Crystal, Space group, Method, Result
orthorhombic bismuth niobate, -, r2SCAN+rVV10, unit cell volume (Z = 4) 330.2 Å³; volume per atom 13.76 Å³
Ga3Si5P2, R3m, DFT-r2SCAN, cell volume V (hexagonal axes) 1231 Å³; number of formula units Z 6
Pb2CuAuO4, P4/mmm, mBEEF, unit-cell volume 125.7 Å³; number of formula units Z 1; volume per atom 15.71 Å³
rutile tin dioxide, P4_2/mnm, DFT-PBEsol, cell volume 72.69 Å³; number of atoms in the cell 6